compound	space group	method	remark	result
Co8MoCr	P4/m	PET-OMat-S (machine-learned potential)	-	volume of the conventional unit cell 111.7 Å³; number of formula units Z 1; volume per atom 11.17 Å³
FeSrSi2O6	C2221	r2SCAN+U	-	volume of the conventional unit cell 561.6 Å³; number of formula units Z 4; volume per atom 14.04 Å³
Zr6Hf2ON	Fm-3m	SCAN	-	volume of the conventional unit cell 741.3 Å³; number of atoms in the cell 40; volume per atom 18.53 Å³
Li	I4/mmm	AM05	-	volume of the conventional unit cell (2 atoms) 40.86 Å³
stannite-type SnCdCu2Te4	-	DFT-LDA	-	volume of the conventional unit cell (Z = 2) 464.4 Å³; volume per atom 29.03 Å³
Ta3HfO8	C2/m	PET-OMat-S (machine-learned potential)	-	volume of the conventional unit cell 292.5 Å³; number of atoms in the cell 24
Li3P	P6/mmm	SevenNet-0 (machine-learned potential)	-	volume of the conventional unit cell (Z = 1) 82.35 Å³; volume per atom 20.59 Å³
Pt2ZrLi	P4/mmm	DFT (PBEsol)	-	volume of the conventional unit cell (4 atoms) 63.23 Å³; volume per atom 15.81 Å³
V2Ta2PbO11	R-3m	DFT (r2SCAN)	-	volume of the conventional unit cell (hexagonal axes) 723.8 Å³; number of formula units Z 3
Ni7Sc	Fm-3m	DFT (r2SCAN)	-	volume of the conventional unit cell 365.1 Å³; number of atoms in the cell 32
CuAu-ordered CuInS2	P-4m2	MACE-MPA-0 (machine-learned potential)	-	volume of the conventional unit cell 87.87 Å³; number of atoms in the cell 4
rocksalt ScS	Fm-3m	r2SCAN-L	-	volume of the conventional unit cell (8 atoms) 140.8 Å³
Cs6PAs	P-6m2	PBE+D3(BJ)	-	volume of the conventional unit cell 385.1 Å³; number of formula units Z 1; volume per atom 48.14 Å³
CuAg2Mo2	I4mm	EAM (force field)	doubtful: it relaxed to a cell whose proportions differ from the given one's by over 8%	volume of the conventional unit cell (Z = 2) 164.4 Å³
PdSiS4	P-1	PET-OMAD-S+D3(BJ) (machine-learned potential)	-	volume of the conventional unit cell 102.0 Å³; number of atoms in the cell 6
Y2NiGeO6	P21/c	r2SCAN+U	-	volume of the conventional unit cell (Z = 2) 218.8 Å³; volume per atom 10.94 Å³
CuAu-ordered GaP0.5As0.5	-	DFT-LDA	-	volume of the conventional unit cell (4 atoms) 84.65 Å³; volume per atom 21.16 Å³
C13H11FO4	P-1	r2SCAN+rVV10	-	volume of the conventional unit cell 541.7 Å³; number of atoms in the cell 58; volume per atom 9.340 Å³
HfAsSe	Immm	DFT (r2SCAN)	-	volume of the conventional unit cell 242.2 Å³; number of formula units Z 4
CsLiSe	Cmcm	hybrid DFT (HSE06)	-	volume of the conventional unit cell (Z = 4) 470.9 Å³
Hf2CSi	Imm2	SevenNet-0 (machine-learned potential)	-	volume of the conventional unit cell (Z = 2) 117.4 Å³
CuNi2F6	P42/mnm	r2SCAN+U	-	volume of the conventional unit cell 200.0 Å³; number of atoms in the cell 18
Rh2Mn3O8	Cmce	PBE+U	-	volume of the conventional unit cell 598.5 Å³; number of formula units Z 4
Co5Pt4	I4/mmm	PET-OMat-S (machine-learned potential)	-	volume of the conventional unit cell 236.3 Å³; number of formula units Z 2; volume per atom 13.13 Å³